Task: estimate the r2SCAN + SOC result for n-type conduction in RhTiAs [F-43m, #216] (remark: The undoped crystal's own electrons and holes change the coefficient by 10 μV/K or more up to 10¹⁸ per cm³ at 900 K, and the second set's often at heavier doping and lower temperature too. Those values hang on the gap, and on giving electrons and holes the same relaxation time. r2SCAN usually makes a gap too narrow. HSE06 gives these bands a gap of 1.59 eV).
Answer: thermoelectric power at 900 K and a carrier density of 1e+18 cm⁻³ -387 μV K⁻¹, thermoelectric power at 900 K and a carrier density of 1e+19 cm⁻³ -553 μV K⁻¹, thermoelectric power at 900 K and a carrier density of 1e+20 cm⁻³ -368 μV K⁻¹ and thermoelectric power at 900 K and a carrier density of 1e+21 cm⁻³ -205 μV K⁻¹